DFT results

| Formula | Space group | Theory | V_MLIP (MLIP-relaxed geometry, not DFT-relaxed) [A^3/atom] | MLFF formation energy E_form of the MLFF-optimised structure without DFT re-optimisation [eV atom⁻¹] | Energy relative to competing phases from a machine-learning potential, on a geometry optimized with the potential but not with DFT [meV/atom] |
|---|---|---|---|---|---|
| ZrCoNi2P | P-6m2 | a learned potential, on a structure that the potential relaxed and DFT didn't | 13.39 | -0.503 | 268 |